Calculated properties

According to r²SCAN, antiferrodistortive SrTiO3 has an energy given off on taking up solid Si of 0.34 eV per Si atom and a mass that the first step takes up as Si of 30.6 %.